Mo4Mn5CrFe2 (C2/m)
functional: DFT (PBEsol)
cell volume V (Z = 2): 287.1 Å³

B1 NaCl
functional: r2SCAN+rVV10
cell volume V: 170.6 Å³
number of atoms in the cell: 8
volume per atom: 21.33 Å³

antifluorite Cu$_2$Te
functional: DFT (PBE)
cell volume V (12 atoms): 235.4 Å³

Li2AcAlSe3S (Cm)
functional: DFT (PBEsol)
cell volume V: 359.2 Å³
number of formula units Z: 2
volume per atom: 22.45 Å³

Sr2MoO5 (I4mm)
functional: r2SCAN meta-GGA
cell volume V (16 atoms): 261.1 Å³

Cu$_3$BiTe$_4$ (I$\bar{4}$2m)
functional: DFT (PBEsol)
cell volume V: 445.9 Å³
number of formula units Z: 2

NaScTi$_2$O$_6$ (R3)
functional: HSE06 hybrid DFT
cell volume V (hexagonal axes): 326.7 Å³
number of formula units Z: 3

CsLaPo$_2$ (R3m)
functional: HSEsol
cell volume V (hexagonal axes, 12 atoms): 536.3 Å³

Cu$_2$InAlSe$_4$ (I$\bar{4}$)
functional: r2SCAN meta-GGA
cell volume V: 368.8 Å³
number of atoms in the cell: 16

Ti$_5$Co$_4$Ir (P4/mmm)
functional: r2SCAN meta-GGA
cell volume V (Z = 1): 136.6 Å³
volume per atom: 13.66 Å³

Y$_2$Ru$_3$Ir (P6$_3$/mmc)
functional: r2SCAN meta-GGA
cell volume V (Z = 2): 211.8 Å³
volume per atom: 17.65 Å³

YZnAsS (R$\bar{3}$m)
functional: rVV10
cell volume V (hexagonal axes, Z = 6): 543.8 Å³

Zn$_8$(ClO$_4$)(NO$_3$)$_{15}$ (R3)
functional: r2SCAN+rVV10
cell volume V (hexagonal axes): 2586 Å³
number of atoms in the cell: 219

HfNCl (R$\bar{3}$m)
functional: optB86b-vdW
cell volume V (hexagonal axes, Z = 6): 306.7 Å³

BaMg$_5$Sb$_4$ (P$\bar{3}$m1)
functional: HSEsol
cell volume V: 285.0 Å³
number of atoms in the cell: 10

ordered ZnS$_{0.5}$Se$_{0.5}$ (P$\bar{4}$m2)
functional: SevenNet-l3i5 (machine-learned potential)
cell volume V: 87.66 Å³
number of atoms in the cell: 4
volume per atom: 21.91 Å³

CdHg$_2$Zn$_2$Se$_5$ (R3m)
functional: r2SCAN+D4
cell volume V (hexagonal axes, 30 atoms): 787.8 Å³

Ba$_4$Au$_2$WO$_6$ (P$\bar{3}$m1)
functional: r2SCAN meta-GGA
cell volume V (Z = 1): 311.9 Å³

Chevrel phase CdMo$_6$Se$_8$
functional: r2SCAN meta-GGA
cell volume V (hexagonal axes, Z = 3): 945.5 Å³

MgHg$_4$S$_5$ (R3m)
functional: MACE-MPA-0 (machine-learned potential)
cell volume V (hexagonal axes): 789.6 Å³
number of formula units Z: 3

B20 CrGe (P2$_1$3)
functional: DFT (PBEsol)
cell volume V: 103.8 Å³
number of formula units Z: 4

SrCO$_3$ (P6$_3$/m)
functional: r2SCAN meta-GGA
cell volume V (Z = 6): 501.9 Å³

CsRbSnBrCl$_5$ (Imm2)
functional: DFT-LDA
cell volume V (Z = 2): 502.2 Å³

RuCo2Ni (P4/mmm)
functional: MACE-MPA-0 (machine-learned potential)
cell volume V (4 atoms): 47.07 Å³